Mg2Si5N8 (space group #9) (temperature: 300 K) was studied in r²SCAN, where its lattice thermal conductivity equals 9.2 W/(m K), its isotopically pure lattice thermal conductivity equals 9.3 W/(m K), its lattice thermal conductivity in 100 nm grains equals 4.6 W/(m K), its lattice thermal diffusivity equals 4.3 mm²/s, its isochoric heat capacity equals 2.14 MJ/(m³ K) and its heat capacity weighted anharmonic linewidth percent of frequency equals 1.5.

BaCaNiF6 (space group P-31c) was studied in r²SCAN+U and HSE06, where its highest polar longitudinal frequency equals 475 cm-1.

Ta2NbW (space group P4/mmm) was studied in r²SCAN, where its unscreened plasma energy of free electrons equals 8.36 eV, its least unscreened plasma energy over polarisations equals 8.28 eV, its lowest plasmon equals 23.05 eV, its plasmonic quality −ε1/ε2 at 633 nm equals 0.13, its sunlight absorbed by an opaque piece equals 34 % and its daylight through a 10 nm film equals 29 %.

Within r²SCAN, Sc2CrNpO8 (space group #65) is found to have an electron mass (along a) of 15 m_e, an electron mass (along b) of 15 m_e and an electron mass (along c) of 21 m_e.

Pu7SeBr12 (space group #148) was studied in r²SCAN+U, where its band centre from the Fermi level (filled shells, Br 4p) equals -5.06 eV.

Within r²SCAN, Fe13Pt3 (space group #38) is found to have a largest atomic moment of 3.03 μB, a magnetisation of 2.21 T, a size of the spin polarisation at Fermi level of 50 % and a lead of parallel spins over the best other order of 87 meV per magnetic atom.

Within the Boltzmann equation for a metal (r²SCAN, scaled by Ziman's formula, with PBEsol's spin-orbit correction), Y3As2Te (space group #71) (spin-orbit: if heavy) is found to have a phonon-limited resistivity at 77 K by Ziman's formula of 3.15 μΩ cm.

Co3H (space group #194) was studied in r²SCAN, where its net magnetic moment equals 1.26 μB/atom.

Cl at the O position in rhombohedral lanthanum aluminum oxide (space group #167) (in the growth limit that most favours this defect) was studied in r²SCAN with HSE06 band edges (remark: further charges may be stable), where its formation energy with Fermi level at valence band top (charge +1) equals -0.31 eV.

layered perovskite rubidium lanthanum tantalate was studied in r²SCAN, where its static dielectric constant equals 39.3.

Within PBEsol+DMFT, Hf4Ni3Co (space group Pmmm) is found to have a largest lasting moment of a d shell in the paramagnet of 0.279 μB, a largest instantaneous moment of a d shell of 1.451 μB and a mass enhancement of the quasiparticles of 1.219.

CeFeCl6 (space group #12) was studied in r²SCAN+U+rVV10, where its largest spin moment within a sphere equals 3.64 μB.

MgPa2O6 (space group #15) was studied in HSE06, where its computed least direct gap equals 4.73 eV, its density equals 8.79 g/cm³ and its energy above competing phases equals 7 meV/atom.

Within r²SCAN+rVV10, Rb2ReI2Cl4 (space group #12) is found to have an electron density of states mass of 12 m_e, an effective density of conduction states at 300 K of 9.8e+20 per cm³, a distance to the next conduction band of its spin of 0.00 eV, a hole mass of 3.0 m_e, a hole density of states mass of 4.5 m_e and an effective density of valence states at 300 K of 2.4e+20 per cm³.

BaPt3Al5 (space group #63) was studied in r²SCAN, where its net magnetic moment equals 0.00 μB/atom.

Within r²SCAN + SOC, CuCoSnS4 (space group #74) (remark: The undoped crystal's own electrons and holes change the coefficient by 10 μV/K or more up to 10¹⁹ per cm³ at 600 K and up to 10²⁰ at 900 K, and the second set's often at heavier doping and lower temperature too. Those values, of which some even have their sign reversed, hang on the gap, and on giving electrons and holes the same relaxation time. r2SCAN usually makes a gap too narrow) is found to have a undoped Seebeck coefficient with scattering by density of states (300 K) of -675 μV/K, a undoped Seebeck coefficient with scattering by density of states (600 K) of -385 μV/K and a undoped Seebeck coefficient with scattering by density of states (900 K) of -282 μV/K.

RbZnBe3F9 (space group #188) was studied in r²SCAN (remark: signs depend on the cell's orientation), where its electrons' part of the Pockels coefficient (r22) equals -0.08 pm/V.

LaAu3Te3 (space group R-3) was studied in r²SCAN+rVV10, where its formation energy equals -0.58 eV/atom.

TiN(001) bonded to Li3PO4(010) (lithiophosphate structure) was studied in r²SCAN+rVV10 with HSE06 band edges, where its electron barrier equals 2.60 eV.

Within PBEsol, Pb2ScBiO6 (space group #225) is found to have a volume of 14.1 Å³/atom.

Within r²SCAN, Y6CoZn5 (space group Immm) is found to have a log moment slope with log volume of 0.42 and a hydrostatic bulk modulus of 65.5 GPa.

RbYHg2F8 (space group C2/m) was studied in HSE06, where its computed least direct gap equals 4.52 eV, its computed band gap with spin-orbit coupling equals 4.32 eV and its computed least direct gap with spin-orbit coupling equals 4.40 eV.

Tl5At2Cl3 (space group C2/m) was studied in r²SCAN+rVV10, where its nearest neighbours (Tl–Cl) equals 3.06 Å and its nearest neighbours (Tl–At) equals 3.54 Å.

Eu5Ru2O12 (space group #12) was studied in r²SCAN, where its electrons per atom (filled shells, O 2p) equals 4.8 and its band centre from the valence band top (filled shells, O 2p) equals -2.88 eV.